At the PET-OMAD-S (machine-learned potential) level, Ca2Co2BSi in Immm (-3% biaxial strain in the (100) plane, other dimensions held) shows a lowest zone-center optical phonon frequency (negative if imaginary) of 105.3 cm^-1. At the r2SCAN level, MgZrIrAl in F-43m (on the lattice of MgZrIrIn) shows a lowest zone-center optical phonon frequency (negative if imaginary) of 115.4 cm^-1. At the LDA level, In1 Si1 Te3 in C2/m shows a lowest zone-center optical phonon frequency (negative if imaginary) of 36.07 cm^-1. According to PBEsol, K2AgI2Br in Immm has a lowest zone-center optical phonon frequency (negative if imaginary) of -58.03 cm^-1, a mean high-frequency relative permittivity of 3.717 and a n$_∞$ (orientational average) of 1.928. At the PBEsol level, La1 Mg1 Pd2 in R-3m shows a lowest zone-center optical phonon frequency (negative if imaginary) of 90.53 cm^-1, a basal-plane ρ$_e$-ph at 300 K of 15.15 micro-ohm cm, a ρ$_{ph}$(300 K) along c of 34.84 micro-ohm cm, a λ of 0.312 and an electron mean free path λ (300 K) of 8.746 nm. According to PBEsol, AgSiAs in R3m has a lowest zone-center optical phonon frequency (negative if imaginary) of 64.52 cm^-1. According to PBEsol, Hg3 Se1 Te3 Zn1 in R3m has a lowest zone-center optical phonon frequency (negative if imaginary) of 15.71 cm^-1, a phonon thermal conductivity perpendicular to the c-axis at 300 K of 0.712 W/(m K) and a κ$_L$,c(300 K) of 0.774 W/(m K). At the PET-OMat-S (machine-learned potential) level, Cr1 Ta3 in P4/mmm (-2% equibiaxial strain in (100)) shows a lowest zone-center optical phonon frequency (negative if imaginary) of 90.66 cm^-1. According to rVV10, Br1 I2 Lu1 in P2$_1$/m (-1.5% equibiaxial strain in (010)) has a lowest zone-center optical phonon frequency (negative if imaginary) of 37.97 cm^-1. According to MEAM (force field), Ni1 V1 in P2$_1$/m (+1.6% [010] uniaxial strain, lateral dimensions fixed) has a lowest zone-center optical phonon frequency (negative if imaginary) of 152.3 cm^-1. At the PBEsol level, BaMnRhP2 in I-4m2 shows a lowest zone-center optical phonon frequency (negative if imaginary) of 89.42 cm^-1. At the SevenNet-l3i5 (machine-learned potential) level, L21 CrCo$_2$In (constrained to the TiCo$_2$In lattice) shows a lowest zone-center optical phonon frequency (negative if imaginary) of -35.58 cm^-1.